Pd3Cu (Cmmm) by PET-OMAD-S (machine-learned potential) → unit cell volume 110.8 Å³, number of atoms in the cell 8, volume per atom 13.85 Å³
Na$_6$MnF$_{12}$ (P$\bar{1}$) by r2SCAN+U → unit cell volume (Z = 1) 248.7 Å³, volume per atom 13.09 Å³
LaBiO$_4$ (C2/c) by DFT (r2SCAN) → unit cell volume 356.6 Å³, number of formula units Z 4, volume per atom 14.86 Å³
ordered Ge$_{0.5}$Si$_{0.5}$C (Pmm2) by DFT (PBEsol) → unit cell volume (4 atoms) 46.27 Å³
CdGa$_2$ (I4$_1$/amd) by HISS → unit cell volume (12 atoms) 243.9 Å³, volume per atom 20.32 Å³
Li$_5$CdAg$_6$Sn$_4$ (Fmm2) by PET-MAD-S 1.6 (machine-learned potential) → unit cell volume 1190 Å³, number of atoms in the cell 64
MoRu$_2$Al$_6$ (Fmmm) by MS0 → unit cell volume (36 atoms) 513.7 Å³, volume per atom 14.27 Å³
Rb$_2$Al$_2$Se$_3$S (P1) by DFT (r2SCAN) → unit cell volume 249.6 Å³, number of atoms in the cell 8
tetragonal diiron boride (I4/mcm) by PBE0 → unit cell volume 112.3 Å³, number of atoms in the cell 12
Al$_5$P$_2$As$_3$ (R3m) by GFN1-xTB (tight binding) → unit cell volume (hexagonal axes) 644.7 Å³, number of formula units Z 3, volume per atom 21.49 Å³
Mg$_6$Zn$_2$SeS$_5$Te$_2$ (Fmm2) by DFT (r2SCAN) → unit cell volume 1571 Å³, number of atoms in the cell 64, volume per atom 24.55 Å³
thallium gallium telluride (P4/mmm) by PET-OMat-S (machine-learned potential) → unit cell volume 123.8 Å³, number of atoms in the cell 4
Mg2AgIn (Fm-3m) by DFT (r2SCAN) → unit cell volume (Z = 4) 322.7 Å³, volume per atom 20.17 Å³
δ-Pd2Al3 (P-3m1) by SevenNet-0 (machine-learned potential) → unit cell volume (5 atoms) 81.32 Å³
Be$_6$S$_5$O (P31m) by DFT (PBEsol) → unit cell volume 152.9 Å³, number of atoms in the cell 12, volume per atom 12.74 Å³
LaNiBN (P4/nmm) by DFT (PBE) → unit cell volume (8 atoms) 104.8 Å³